First-principles data

compound & space group & method & result \\
\hline
MnCoSi2 & P21 & r2SCAN & unit-cell volume (Z = 2) 88.88 Å³ \\
Zr$_2$CS & R$\bar{3}$m & r2SCAN & unit-cell volume (hexagonal axes, Z = 3) 187.8 Å³; volume per atom 15.65 Å³ \\